DFT results

Within r2SCAN+rVV10, CuAlTeS [Cc] (remark: the crystal is unstable) is found to have an energy given off on taking up O2 of 11.19 eV per molecule.

Within r2SCAN+rVV10, RbInTe₂ [I4/mcm] is found to have an energy given off on taking up O2 of 4.54 eV per molecule and a mass that the first step takes up as O2 of 5.3 %.